Calculated properties

Within r2SCAN, Sn₆Mn₄La (space group I-42m) is found to have an elastic tensor component C11 of 91.3 GPa, an elastic tensor component C12 of 12.5 GPa, an elastic tensor component C13 of 26.6 GPa, an elastic tensor component C33 of 99.1 GPa, an elastic tensor component C44 of 35.1 GPa and an elastic tensor component C66 of 21.4 GPa.
Within Boltzmann equation in PET-OMat, on a structure that the potential relaxed and DFT didn't, IrRhTiHfLi₂GeSi (space group R3m) (temperature: 300) is found to have a MLIP-BTE ⟨κ_lat⟩ at 300 K of 8.47 W/m-K, a lattice thermal conductivity along the most conductive direction at 300 K from the Boltzmann transport equation with a machine-learned potential of 9.30 W/m-K, a lattice thermal conductivity along the least conductive direction at 300 K (BTE, machine-learned potential) of 6.81 W/m-K, a κ_L,max/κ_L,min at 300 K (MLIP, BTE) of 1.36, a directionally averaged lattice thermal conductivity κ_L of the isotopically pure crystal at 300 K from the phonon BTE with an ML potential of 8.58 W/m-K and an average phonon linewidth as a percentage of frequency at 300 K from a BTE calculation with a machine learning potential (MLP) of 0.81 %.
Mn3As (space group Cmcm) was studied in r2SCAN, where its theoretical density equals 7.03 g/cm3, its signed distance to the hull of all other phases (positive above) equals 156 meV atom⁻¹, its crystal binding energy relative to isolated atoms equals 3.26 eV atom⁻¹ and its total DOS at the Fermi energy equals 0.53 per eV per atom.
GaRh₃Zr₃ (space group Cmcm) was studied in r2SCAN, where its theoretical density equals 8.60 g/cm3, its signed distance to the hull of all other phases (positive above) equals 82 meV atom⁻¹, its crystal binding energy relative to isolated atoms equals 5.98 eV atom⁻¹ and its total DOS at the Fermi energy equals 0.65 per eV per atom.